First-principles data

At the hybrid DFT (HSE06) level, a randomly substituted solid solution of ZrTe0.75S2.25 in P21/m shows a computed band-gap energy of 1.18 eV.